Computed values

Within DFT-r2SCAN, wurtzite beryllia is found to have a total magnetic moment of 0.00 μB/formula unit. VNb2O3 (space group P4mm) was studied in DFT-r2SCAN (remark: the magnetic order is undecided), where its total spin moment equals 0.45 μB per formula unit. Within r²SCAN+rVV10, Al3Ru2Li (space group P4/mmm) is found to have a total spin moment per formula unit of 0.00 μB. Within DFT-HSE06, Na3As-type trisodium phosphide is found to have a magnetic moment of 0.00 μB per formula unit. GaSc2C MAX phase was studied in DFT-r2SCAN, where its total spin moment per formula unit equals 0.00 μB. Within DFT-HSE06, SnHgK2Se4 (space group I-42m) is found to have a total magnetic moment per formula unit of 0.00 μB. Within WC, OsRu (space group Cmmm) (remark: another spin order may be lower) is found to have a total magnetic moment of 0.95 μB per formula unit. Within DFT-r2SCAN, AgAs2O6 (space group P3112) is found to have a total spin moment of 0.00 μB per formula unit. Mn4CuLiS8 (space group F-43m) was studied in DFT-PBEsol (remark: another spin order may be lower), where its magnetic moment equals 10.00 μB per formula unit. In4Zr (space group Cmmm) was studied in DFT-r2SCAN, where its magnetic moment per formula unit equals 0.00 μB. CrCuTl2Br6 (space group Fm-3m) was studied in r²SCAN+U+rVV10, where its magnetic moment equals 0.00 μB/formula unit. Within DFT-r2SCAN, Ni3Li4F12 (space group R-3) (remark: the magnetic order is undecided) is found to have a total spin moment per formula unit of 4.00 μB. Sc6GeS4 (space group Cmcm) was studied in DFT-r2SCAN, where its total spin moment per formula unit equals 0.00 μB. Within DFT-HSE06, PdF2 (palladium difluoride) (space group Pa-3) is found to have a net moment per formula unit of 0.00 μB. Within DFT-r2SCAN, thiospinel zinc thiochromite is found to have a net magnetic moment per formula unit of 6.00 μB. Cu4TlS3 (space group P4/mmm) was studied in HSEsol, where its net moment equals 0.00 μB/formula unit.